Simulation summary

According to r2SCAN+U+rVV10, Cs2CoC2O6 (C2/m) has an energy above the ground-state hull of 70 meV atom⁻¹ and a crystallographic density Dx of 4.53 g/cm3.